compound; symmetry; case; method; remark; result
hexagonal BaHgO2 (barium mercury oxide); P6_3/mmc, hexagonal; -; HSE06, of the electrons alone, at long wavelengths; -; "birefringence 0.289; refractive index 1.809"
Mg3GeSe4; R3m; -; r2SCAN+rVV10; -; "hole mass in the heaviest direction 0.05 mₑ; holes' distance to the next band at their edge 2.80 eV; electrons' least distance to the next band, among the states near their edge 0.00 eV; holes' least distance to the next band, among the states near their edge 2.70 eV; distance from the electrons' edge to the other spin's 0.00 eV; distance from the holes' edge to the other spin's 0.00 eV"
rhombohedral Ni4GeSi3; R3, rhombohedral; -; DFT-PBEsol; -; lowest optical phonon at the zone centre (negative if imaginary) 106.8 cm⁻¹
orthorhombic LiAlS2 (lithium aluminum sulfide); P2_12_12_1, orthorhombic; -; DFT-HSE06; -; calculated least direct gap 5.09 eV
monoclinic Cr3O5 (chromium oxide); C2/c, monoclinic; -; r2SCAN+U; -; "density 4.96 g/cm³; energy above competing phases 11 meV/atom; states at Fermi level 0.14 per eV per atom"
CsBeVO4; F-43m; -; r2SCAN+rVV10; -; volume 16.3 Å³/atom
orthorhombic SnIF; Pnma, orthorhombic; -; r2SCAN+rVV10; -; energy of formation -1.47 eV/atom
YRu2P2; I4/mmm; -; DFT-PBEsol; -; "phonon-limited resistivity at 300 K along the best direction 11.18 μΩ cm; ratio of the highest to the lowest resistivity by direction 2.31; phonon-limited resistivity at 77 K by Ziman's formula 2.19 μΩ cm; rise of the phonon-limited resistivity with temperature at 300 K 0.39 % per K; Drude lifetime of the electrons at 300 K 14.5 fs; plasma energy in PBEsol 4.33 eV"
hexagonal VC2 (vanadium carbide); P6/mmm, hexagonal; on the lattice of VB2; PET-OMat-S (machine-learned potential); -; lowest optical phonon at the zone centre (negative if imaginary) -535.4 cm⁻¹
intermetallic MgAl2; -; thin (0001)-oriented layer, about 7 Å thick ({111} on the underlying cubic axes), with Tl for the outermost Al; DFT-PBE; -; density of states within about 0.2 eV of the Fermi level 0.454 states/eV per atom
NaFe2O3; Pc; -; r2SCAN+U; -; net moment 0.00 μB/atom
orthorhombic YCoSi3 (yttrium cobalt silicide); Cmcm, orthorhombic; -; DFT-r2SCAN; -; "density 4.95 g/cm³; energy above competing phases 53 meV/atom; cohesive energy 5.14 eV/atom; states at Fermi level 0.31 per eV per atom"
orthorhombic RuSeTe(100); Pmn2_1, orthorhombic; 7.9 Å film; DFT-HSE06; doubtful: the step to a band edge, which was taken from another method's bands, may not hold here; surface electron affinity 4.63 eV
trigonal ZnGeN2; P3m1, trigonal; -; DFT-r2SCAN; -; energy relative to the Ima2 structure -256.2 meV/atom
orthorhombic LuIrSi (lutetium iridium silicide); Pnma, orthorhombic; -; r2SCAN, from the Fermi surface; -; mean plasma frequency 2.48 eV
tetragonal Rb; I4/mmm, tetragonal; -; DFT-r2SCAN; -; "density of states within about 0.2 eV of the Fermi level 0.819 states/eV per atom; mean Fermi velocity 8.243 10⁵ m/s; energy relative to the bcc structure 0.03 meV/atom"